Simulation summary

- cesium arsenide (Cs2As3) (Fmmm): DFT-PBE unit-cell volume 1679 Å³, number of formula units Z 8